| Compound | Space group | Case | Functional | Remark | Result |
|---|---|---|---|---|---|
| hexagonal BaAuAs | P63/mmc | p-type conduction | r2SCAN with spin–orbit coupling | The undoped crystal's own electrons and holes change the coefficient by 10 μV/K or more up to 10²⁰ per cm³ at 300 K, up to 10²⁰ at 600 K and up to 10²⁰ at 900 K, and the second set's often at heavier doping and lower temperature too. Those values, of which some even have their sign reversed, hang on the overlap, and on giving electrons and holes the same relaxation time. r2SCAN can close a real gap | highest power factor over relaxation time (300 K) 2.5 ×10¹⁰ W/(m K² s); highest power factor over relaxation time (600 K) 8.6 ×10¹⁰ W/(m K² s); highest power factor over relaxation time (900 K) 17 ×10¹⁰ W/(m K² s) |
| trigonal HgCdS2 | P3m1 | p-type conduction | HSE06 with spin–orbit coupling | - | highest power factor over relaxation time (300 K) 7.9 ×10¹⁰ W/(m K² s); highest power factor over relaxation time (600 K) 27 ×10¹⁰ W/(m K² s); highest power factor over relaxation time (900 K) 49 ×10¹⁰ W/(m K² s) |
| sperrylite (PtAs2) | - | negative charge carriers (e⁻) | HSE06 with spin–orbit coupling | - | highest power factor over relaxation time (300 K) 9.7 ×10¹⁰ W/(m K² s); highest power factor over relaxation time (600 K) 36 ×10¹⁰ W/(m K² s); highest power factor over relaxation time (900 K) 72 ×10¹⁰ W/(m K² s) |
| NaHg2O2I | P6222 | electrons | r2SCAN with spin–orbit coupling | - | highest power factor over relaxation time (300 K) 3.2 ×10¹⁰ W/(m K² s); highest power factor over relaxation time (600 K) 8.7 ×10¹⁰ W/(m K² s); highest power factor over relaxation time (900 K) 15 ×10¹⁰ W/(m K² s) |
| vacancy-ordered double perovskite Rb2TiBr6 | - | p-type conduction | r2SCAN with spin–orbit coupling | - | highest power factor over relaxation time (300 K) 19 ×10¹⁰ W/(m K² s); highest power factor over relaxation time (600 K) 42 ×10¹⁰ W/(m K² s); highest power factor over relaxation time (900 K) 54 ×10¹⁰ W/(m K² s) |
| orthorhombic Sr3Mo2N6 | Imm2 | p-type conduction | r2SCAN with spin–orbit coupling | The undoped crystal's own electrons and holes change the coefficient by 10 μV/K or more up to 10¹⁸ per cm³ at 900 K, and the second set's often at heavier doping and lower temperature too. Those values hang on the gap, and on giving electrons and holes the same relaxation time. r2SCAN usually makes a gap too narrow. HSE06 gives these bands a gap of 2.00 eV | highest power factor over relaxation time (300 K) 12 ×10¹⁰ W/(m K² s); highest power factor over relaxation time (600 K) 22 ×10¹⁰ W/(m K² s); highest power factor over relaxation time (900 K) 31 ×10¹⁰ W/(m K² s) |
| La2Sn2O7 | Fd-3m | electrons | HSE06 with spin–orbit coupling | - | highest power factor over relaxation time (300 K) 2.4 ×10¹⁰ W/(m K² s); highest power factor over relaxation time (600 K) 6.7 ×10¹⁰ W/(m K² s); highest power factor over relaxation time (900 K) 12 ×10¹⁰ W/(m K² s) |
| cubic DyP | Fm-3m | p-type conduction | r2SCAN with spin–orbit coupling | The undoped crystal's own electrons and holes change the coefficient by 10 μV/K or more up to 10²⁰ per cm³ at 300 K, up to 10²¹ at 600 K and up to 10²¹ at 900 K, and the second set's often at heavier doping and lower temperature too. Those values, of which some even have their sign reversed, hang on the overlap, and on giving electrons and holes the same relaxation time. r2SCAN can close a real gap. In the DFT code and without spin-orbit coupling, HSE06 gives these bands no gap | highest power factor over relaxation time (300 K) 0.91 ×10¹⁰ W/(m K² s); highest power factor over relaxation time (600 K) 3.8 ×10¹⁰ W/(m K² s); highest power factor over relaxation time (900 K) 8.2 ×10¹⁰ W/(m K² s) |
| hexagonal LaSiO3F | P-62c | p-type conduction | r2SCAN with spin–orbit coupling | - | highest power factor over relaxation time (300 K) 14 ×10¹⁰ W/(m K² s); highest power factor over relaxation time (600 K) 27 ×10¹⁰ W/(m K² s); highest power factor over relaxation time (900 K) 28 ×10¹⁰ W/(m K² s) |
| monoclinic KSbO2 | C2/c | p-type conduction | r2SCAN with spin–orbit coupling | - | highest power factor over relaxation time (300 K) 15 ×10¹⁰ W/(m K² s); highest power factor over relaxation time (600 K) 30 ×10¹⁰ W/(m K² s); highest power factor over relaxation time (900 K) 38 ×10¹⁰ W/(m K² s) |
| triclinic LaB2O4Cl | P-1 | negative charge carriers (e⁻) | r2SCAN with spin–orbit coupling | The electrons are so heavy that they may hop rather than move in bands, which the calculation assumes | highest power factor over relaxation time (300 K) 1.6 ×10¹⁰ W/(m K² s); highest power factor over relaxation time (600 K) 1.3 ×10¹⁰ W/(m K² s); highest power factor over relaxation time (900 K) 1.1 ×10¹⁰ W/(m K² s) |
| triclinic Bi3NbO7 | P-1 | negative charge carriers (e⁻) | r2SCAN with spin–orbit coupling | - | highest power factor over relaxation time (300 K) 14 ×10¹⁰ W/(m K² s); highest power factor over relaxation time (600 K) 16 ×10¹⁰ W/(m K² s); highest power factor over relaxation time (900 K) 16 ×10¹⁰ W/(m K² s) |
| Zn3(BO3)(PO4) | Cm | electrons | r2SCAN with spin–orbit coupling | - | highest power factor over relaxation time (300 K) 2.8 ×10¹⁰ W/(m K² s); highest power factor over relaxation time (600 K) 7.7 ×10¹⁰ W/(m K² s); highest power factor over relaxation time (900 K) 14 ×10¹⁰ W/(m K² s) |
| Te2Se | P63mc | holes | HSE06 with spin–orbit coupling | - | highest power factor over relaxation time (300 K) 38 ×10¹⁰ W/(m K² s); highest power factor over relaxation time (600 K) 71 ×10¹⁰ W/(m K² s); highest power factor over relaxation time (900 K) 93 ×10¹⁰ W/(m K² s) |
| Y2Ag2TeSe3 | Cm | holes | HSE06 with spin–orbit coupling | - | highest power factor over relaxation time (300 K) 3.6 ×10¹⁰ W/(m K² s); highest power factor over relaxation time (600 K) 15 ×10¹⁰ W/(m K² s); highest power factor over relaxation time (900 K) 29 ×10¹⁰ W/(m K² s) |
| orthorhombic SrAu2SnSe4 | I222 | negative charge carriers (e⁻) | r2SCAN with spin–orbit coupling | The undoped crystal's own electrons and holes change the coefficient by 10 μV/K or more up to 10¹⁸ per cm³ at 900 K, and the second set's often at heavier doping and lower temperature too. Those values hang on the gap, and on giving electrons and holes the same relaxation time. r2SCAN usually makes a gap too narrow. HSE06 gives these bands a gap of 1.28 eV | highest power factor over relaxation time (300 K) 12 ×10¹⁰ W/(m K² s); highest power factor over relaxation time (600 K) 23 ×10¹⁰ W/(m K² s); highest power factor over relaxation time (900 K) 27 ×10¹⁰ W/(m K² s) |
| SiO2 | Ibam | electrons | r2SCAN with spin–orbit coupling | - | highest power factor over relaxation time (300 K) 3.0 ×10¹⁰ W/(m K² s); highest power factor over relaxation time (600 K) 8.4 ×10¹⁰ W/(m K² s); highest power factor over relaxation time (900 K) 15 ×10¹⁰ W/(m K² s) |
| hexagonal LiBeSb | P63mc | p-type conduction | r2SCAN with spin–orbit coupling | The undoped crystal's own electrons and holes change the coefficient by 10 μV/K or more up to 10¹⁸ per cm³ at 900 K, and the second set's often at heavier doping and lower temperature too. Those values hang on the gap, and on giving electrons and holes the same relaxation time. r2SCAN usually makes a gap too narrow. HSE06 gives these bands a gap of 1.12 eV | highest power factor over relaxation time (with a coefficient of at least 100 microvolt per K, 300 K) 3.8 ×10¹⁰ W/(m K² s) |
| MoO3-II | - | p-type conduction | HSE06 with spin–orbit coupling | - | highest power factor over relaxation time (300 K) 18 ×10¹⁰ W/(m K² s); highest power factor over relaxation time (600 K) 35 ×10¹⁰ W/(m K² s); highest power factor over relaxation time (900 K) 52 ×10¹⁰ W/(m K² s) |
| rhombohedral ScBr3 | R-3 | negative charge carriers (e⁻) | HSE06 with spin–orbit coupling | - | highest power factor over relaxation time (300 K) 24 ×10¹⁰ W/(m K² s); highest power factor over relaxation time (600 K) 31 ×10¹⁰ W/(m K² s); highest power factor over relaxation time (900 K) 30 ×10¹⁰ W/(m K² s) |
| orthorhombic LaBiO3 | Pnma | p-type conduction | r2SCAN with spin–orbit coupling | - | highest power factor over relaxation time (300 K) 4.9 ×10¹⁰ W/(m K² s); highest power factor over relaxation time (600 K) 13 ×10¹⁰ W/(m K² s); highest power factor over relaxation time (900 K) 21 ×10¹⁰ W/(m K² s) |
| tetragonal Cu2AuAsSe4 | I-42m | negative charge carriers (e⁻) | r2SCAN with spin–orbit coupling | The undoped crystal's own electrons and holes change the coefficient by 10 μV/K or more up to 10²⁰ per cm³ at 300 K, up to 10²¹ at 600 K and up to 10²¹ at 900 K, and the second set's often at heavier doping and lower temperature too. Those values, of which some even have their sign reversed, hang on the overlap, and on giving electrons and holes the same relaxation time. r2SCAN can close a real gap | highest power factor over relaxation time (300 K) 2.3 ×10¹⁰ W/(m K² s); highest power factor over relaxation time (600 K) 3.9 ×10¹⁰ W/(m K² s); highest power factor over relaxation time (900 K) 1.4 ×10¹⁰ W/(m K² s) |
| hexagonal BaGa4O7 | P63/m | p-type conduction | r2SCAN with spin–orbit coupling | - | highest power factor over relaxation time (300 K) 24 ×10¹⁰ W/(m K² s); highest power factor over relaxation time (600 K) 32 ×10¹⁰ W/(m K² s); highest power factor over relaxation time (900 K) 33 ×10¹⁰ W/(m K² s) |
| barite-type RbClO4 | - | p-type conduction | HSE06 with spin–orbit coupling | The holes are so heavy that they may hop rather than move in bands, which the calculation assumes | highest power factor over relaxation time (300 K) 6.2 ×10¹⁰ W/(m K² s) |